## TiCo$_{2}$Al$_{2}$ in I4/mmm
SCAN+rVV10 results
remark: doubtful: it relaxed to a cell whose proportions differ from the given one's by over 8%; another spin order may be lower
total magnetization per formula unit: 3.95 Bohr magnetons

## Y$_{3}$FeAl$_{3}$Si$_{2}$ in P$\bar{6}$2m
DFT (r2SCAN) results
total magnetization per formula unit: 0.00 Bohr magnetons